DFT results

1. SrCdAsH (P3m1, trigonal): HSE06 total spin moment 0.00 μB per formula unit
2. MgHfSe3 (R-3, rhombohedral): r²SCAN total spin moment 0.00 μB per formula unit
3. W2TeSe3 (P3m1, trigonal): r2SCAN+rVV10 total spin moment 0.00 μB per formula unit
4. AgTeS (P213, cubic): PBEsol total spin moment 0.00 μB per formula unit
5. K2NiCl6 (P63mc, hexagonal): r2SCAN+rVV10 total spin moment 0.00 μB per formula unit
6. orthorhombic CaSnO3: r2SCAN+U total spin moment 0.00 μB per formula unit
7. CsFeSe2 (C2/c, monoclinic): r2SCAN+rVV10 total spin moment 0.00 μB per formula unit
8. Ba3Ti3O8 (C2/m, monoclinic): PBE total spin moment 1.91 μB per formula unit
9. (C2H6O)(Cl2) (P21/m, monoclinic): r2SCAN+D4 total spin moment 0.00 μB per formula unit
10. Sr7HgTi12O32 (Cm, monoclinic): HSE06 total spin moment 0.00 μB per formula unit
11. SnNbSe4 (C2/m): r2SCAN+rVV10 total spin moment 0.00 μB per formula unit
12. Ca3CoIrO6 (C2/c, monoclinic): r²SCAN (remark: other calculations of this phase find no net moment) total spin moment 4.00 μB per formula unit
13. CuTa12Mo11O48 (Fmmm): r2SCAN+U (remark: the magnetic order is undecided) total spin moment 0.00 μB per formula unit
14. ScOI (C2/m, monoclinic): r2SCAN+rVV10 total spin moment 0.00 μB per formula unit
15. Ba2MnNbS6 (Fm-3m, cubic): r²SCAN total spin moment 0.00 μB per formula unit
16. HfFe6Ga6 (Immm, orthorhombic): WC total spin moment 10.28 μB per formula unit